B3Al4NAs6 [R3m, #160] by PET-OMAD-S+D3(BJ) (machine-learned potential) → conventional cell volume (hexagonal axes) 693.2 Å³, number of formula units Z 3
β-silver gallium oxide by r²SCAN → conventional cell volume (16 atoms) 218.1 Å³